| compound | space group | case | method | result |
|---|---|---|---|---|
| BaF7FeNi | No. 9 | - | r2SCAN+U | energy above hull 12 meV/atom; density 4.87 g/cm³ |
| potassium thioantimonate (K3SbS4) | No. 36 | electron transport | HSE06 + spin-orbit coupling | Seebeck coefficient at 600 K (doping 1e+18 per cm³) -613 μV/K; Seebeck coefficient at 600 K (doping 1e+19 per cm³) -416 μV/K; Seebeck coefficient at 600 K (doping 1e+20 per cm³) -229 μV/K; Seebeck coefficient at 600 K (doping 1e+21 per cm³) -74 μV/K |
| CuGaMnPd | No. 216 | - | r2SCAN | states at the Fermi level per eV per atom of its element (Mn 3d) 0.38; states at the Fermi level per eV per atom of its element (Pd 4d) 0.20; states at the Fermi level per eV per atom of its element (Cu 3d) 0.11; states at the Fermi level per eV per atom of its element (Ga 4s) 0.068; states at the Fermi level per eV per atom of its element (Ga 4p) 0.46 |
| IrTe2Tl | No. 164 | - | optB88-vdW | bulk modulus 50 GPa |